Simulation summary

crystal, symmetry, theory, remark, result
ZnTiO3, "R-3, rhombohedral", PET-OMat-S (machine-learned potential), -, unit cell volume (hexagonal axes) 649.3 Å³; number of atoms in the cell 60
Ba2CaPbTe4, P2/m, LDA, -, unit-cell volume 286.7 Å³; number of formula units Z 1; volume per atom 35.83 Å³
Co3B2, Pnma, r2SCAN, -, conventional cell volume (20 atoms) 171.0 Å³; volume per atom 8.550 Å³
Ni3AgCoCuSn2, Pm, r2SCAN, doubtful, cell volume (Z = 1) 111.3 Å³; volume per atom 13.91 Å³
ScTaB3, "Cmcm, orthorhombic", r2SCAN, -, volume of the conventional unit cell 208.4 Å³; number of formula units Z 4
Ag2SiS3, Cmc21, PBEsol, -, cell volume 492.7 Å³; number of formula units Z 4; volume per atom 20.53 Å³
BeZnGe2As4, "I-4, tetragonal", r²SCANh, -, cell volume 336.2 Å³; number of formula units Z 2
MgPtBi, "F-43m, cubic", r2SCAN, -, volume of the unit cell (Z = 4) 270.1 Å³
LaTe, "P63/mmc, hexagonal", LDA, -, unit cell volume 130.8 Å³; number of atoms in the cell 4
K3Ag2AuCl6, C2/m, r2SCAN, -, volume of the unit cell (Z = 2) 886.6 Å³; volume per atom 36.94 Å³
Lu4Cu3ZnSn4, "P-43m, cubic", r2SCAN, -, volume of the conventional unit cell 258.2 Å³; number of formula units Z 1; volume per atom 21.52 Å³
La3AlGe, "Pm-3m, cubic", PET-OMat-S (machine-learned potential), -, unit cell volume 187.7 Å³; number of atoms in the cell 5; volume per atom 37.53 Å³
Ge3N4, "Cm, monoclinic", r2SCAN, -, volume of the conventional unit cell 172.9 Å³; number of formula units Z 2
SrCoF6, "R-3m, rhombohedral", HSE06, doubtful: the cell isn't fully relaxed, "unit cell volume (hexagonal axes, Z = 3) 309.6 Å³; volume per atom 12.90 Å³"
Ag2Bi2ZrO4Se2, "I4/mmm, tetragonal", r²SCAN+D3(BJ), -, unit cell volume 360.2 Å³; number of formula units Z 2
K2PbGeH6, Pm, r²SCAN+rVV10, -, unit cell volume (10 atoms) 176.6 Å³
CaSn2Bi2, "R-3m, rhombohedral", PBEsol, -, unit cell volume (hexagonal axes) 471.8 Å³; number of formula units Z 3
Ti2V2SiGe3, "Fmm2, orthorhombic", PBEsol, -, volume of the conventional unit cell 465.4 Å³; number of formula units Z 4
Ir5ZnAl3Si, "C2/m, monoclinic", r2SCAN, -, conventional cell volume (40 atoms) 531.2 Å³
In3AlNP3, Cm, PBEsol, -, cell volume 335.3 Å³; number of formula units Z 2
TiNb, "Pm-3m, cubic", MACE-MPA-0 (machine-learned potential), -, conventional cell volume (2 atoms) 35.20 Å³
Mn3Ni4Zn, R-3m, r2SCAN, -, cell volume V (hexagonal axes) 292.6 Å³; number of formula units Z 3
Li4Ag2In, Fmm2, PBEsol, -, cell volume V 494.5 Å³; number of atoms in the cell 28
Cs2VBr6, "I4/mmm, tetragonal", r²SCAN+U+rVV10, -, volume of the conventional unit cell (Z = 2) 591.1 Å³